Computed values

| crystal | space group | case | functional | result |
|---|---|---|---|---|
| NiGe(BO3)2 | R-3 | temperature: 300 | r2SCAN+U | 4-phonon to total scattering rate ratio τ_4ph⁻¹/τ_tot⁻¹ for heat-carrying modes (phonon BTE, r2SCAN+U, 300 K) 3.1 %; thermal-conductivity-weighted median phonon mean free path Λ_50 at 300 K (Boltzmann transport, r2SCAN with Hubbard U) 57.7 nm; relative increase in r²SCAN+U κ_ph at T = 300 K with isotope scattering switched off 3.6 % |
| Sn3As2Te2S4 | R-3m | electron carriers | HSE06 + spin-orbit coupling | S at carrier concentration 1e+18 cm⁻³ and T = 600 K 11 uV/K; S at carrier concentration 1e+19 cm⁻³ and T = 600 K -161 uV/K; S at carrier concentration 1e+20 cm⁻³ and T = 600 K -122 uV/K |
| MnFe2 | Fmmm | under biaxial strain of +1.6% in the (001) plane | MEAM (force field) | strain energy 5.739 meV atom⁻¹; mean in-plane stress (negative in compression) 4.660 GPa |
| R-3m HgIn(01-12) on Fm-3m Ni(100) | - | - | r2SCAN+rVV10 | interface separation energy 2.84 J/m2; d_min (film–substrate) 2.57 Å; contact potential difference -1.04 eV |